Simulation summary

We ran r²SCAN with HSE06's shift on amorphous Si0.64C0.29N0.07 (2.428 g/cc) (remark: a learned potential made the glass; this method failed a lab check: refractive index) and found that its real part of the refractive index at 633 nm is 3.414.
We ran r²SCAN with HSE06's shift on amorphous Ga0.83Si0.09In0.08O1.545 (remark: a learned potential made the glass) and found that its real part of the refractive index at 633 nm is 1.860.
We ran r²SCAN with HSE06's shift on amorphous SiO2-Al2O3-MgO-TiO2 (16.3 mol% Al2O3, 15.1 mol% MgO and 10.5 mol% TiO2, balance SiO2) (remark: a learned potential made the glass) and found that its real part of the refractive index at 633 nm is 1.600.
We ran r²SCAN with HSE06's shift on amorphous Si0.47C0.24H0.2N0.09 (2.369 g/cc) (remark: a learned potential made the glass; this method failed a lab check: refractive index) and found that its real part of the refractive index at 633 nm is 2.723.
When a-In₀.₅₄Zn₀.₃₉Ga₀.₀₇O₁.₃₁ is calculated with r²SCAN with HSE06's shift (remark: a learned potential made the glass), the real part of the refractive index at 633 nm is 2.132.
When amorphous Sn0.72Si0.28O2 is calculated with r²SCAN with HSE06's shift (remark: a learned potential made the glass), the real part of the refractive index at 633 nm is 1.862.
When amorphous Zn73Ga14In7Sn6 oxide is calculated with r²SCAN with HSE06's shift (remark: a learned potential made the glass), the real part of the refractive index at 633 nm is 2.055.
When amorphous In0.58Sn0.27Ga0.15O1.635 is calculated with r²SCAN with HSE06's shift (remark: a learned potential made the glass), the real part of the refractive index at 633 nm is 2.099.
When amorphous ZnO-In2O3-ZrO2-Ga2O3 (31.4 mol% ZrO2, 18.9 mol% In2O3 and 6.9 mol% Ga2O3, balance ZnO) is calculated with r²SCAN with HSE06's shift (remark: a learned potential made the glass), the real part of the refractive index at 633 nm is 2.071.
When amorphous N55Si45 at 2.986 g/cm³ is calculated with r²SCAN with HSE06's shift (remark: a learned potential made the glass; this method failed a lab check: refractive index), the real part of the refractive index at 633 nm is 2.218.
We ran r²SCAN with HSE06's shift on amorphous Zn42Ge25In17Al16 oxide (remark: a learned potential made the glass) and found that its real part of the refractive index at 633 nm is 1.907.
We ran r²SCAN with HSE06's shift on amorphous In0.6Ga0.32Zn0.08O1.46 (remark: a learned potential made the glass) and found that its real part of the refractive index at 633 nm is 2.057.
We ran r²SCAN with HSE06's shift on amorphous Sn0.77Mg0.16Zn0.07O1.77 (remark: a learned potential made the glass) and found that its real part of the refractive index at 633 nm is 2.028.
When amorphous Zn38Ga37In25 oxide is calculated with r²SCAN with HSE06's shift (remark: a learned potential made the glass), the real part of the refractive index at 633 nm is 2.007.